r2SCAN+rVV10 gives Pt(111) on top of WSi<sub>2</sub>(001) (molybdenum disilicide type) (remark: this method failed its lab check) a work of separation of 4.88 J/m², a work of adhesion (at most twice the metal's surface energy) of 4.20 J/m² and a contact angle of 0 degrees.